Mg₃PdAl₅ (P6̄2m)
functional: r2SCAN meta-GGA
formation energy per atom: -0.2 eV atom⁻¹